Q: What does Boltzmann equation in r²SCAN, with Hf's mass set to 88.9 give for orthorhombic HfMoN₂ (#62) (temperature: 300, mass of: Hf, mass: 88.9)?
A: The mean relative phonon linewidth at 300 K (BTE, r2SCAN, one element's mass changed) is 0.88 %, the share of κ_lat due to interband phonon tunnelling at 300 K (r2SCAN, Boltzmann equation, mass substitution on one element) is 1.51 %, the 4-phonon to total scattering rate ratio τ_4ph⁻¹/τ_tot⁻¹ for heat-carrying modes with one element's mass rescaled (phonon BTE, r2SCAN, 300 K) is 2.6 % and the Λ_50 at 300 K (phonon BTE, r2SCAN, mass of one element changed) is 42.3 nm.